Compound & Symmetry & Method & Energy above hull [meV/atom] & Cohesive energy [eV/atom] & States at Fermi level [per eV per atom] & Unenhanced Sommerfeld coefficient [mJ/(mol K²)] & Density [g/cm³] & Formation energy with spin-orbit coupling [eV/atom] \\
\hline
Ir$_{2}$Al$_{8}$Si & C2/m & r²SCAN & 54 & 4.82 & 0.21 & 5.5 & 6.20 & -0.486 \\